Simulation summary

When vanadium incorporated on the Mg sublattice in SrMg3TiN4 (space group I41/a, #88) (site 16f at 0.02 0.41 0.06) is calculated with r2SCAN with HSE06 band edges, the charge-state transition level (0/-) referenced to the VBM is 3.15 eV, the charge-state transition level (0/-) under the CBM is 0.44 eV and the charge-state transition level (-/2-) referenced to the VBM is 3.53 eV.